crystal & symmetry & theory & result \\
\hline
O6 Rh1 Y2 Zn1 & P2$_{1}$/c & r2SCAN & conduction-band density-of-states effective mass 17 m_0; conduction-band effective DOS at 300 K 1.8e+21 cm⁻³; spacing of the two lowest conduction bands in the spin channel of the CBM 0.00 eV; m$_{h}$ 6.6 m_0; hole density-of-states effective mass 11 m_0; N$_{V}$ (300 K) 9.5e+20 cm⁻³ \\
Eu1 Fe1 O6 Te1 & P$\bar{3}$1c & r2SCAN+U & conduction-band density-of-states effective mass 10 m_0; conduction-band effective DOS at 300 K 7.9e+20 cm⁻³; spacing of the two lowest conduction bands in the spin channel of the CBM 0.00 eV; separation between E$_{c}$↑ and E$_{c}$↓ 2.07 eV; m$_{h}$ 3.4 m_0; hole density-of-states effective mass 3.8 m_0 \\